With HSE06 hybrid DFT, we obtain for a native fluorine interstitial (F(i)) in barium tetrafluoroborate in No. 12 a (+1/0) donor level above the valence band of 1.70 eV, a (+1/0) donor level below the conduction band of 8.93 eV, a (0/−1) acceptor level above the valence band of 3.04 eV and a (0/−1) acceptor level below the conduction band of 7.59 eV.
With DFT (PBEsol), we obtain for Lu3Cu2AgO6 in No. 12 a one-third of the trace of the high-frequency dielectric tensor of 5.305 and a long-wavelength index of refraction (isotropic average) of 2.303.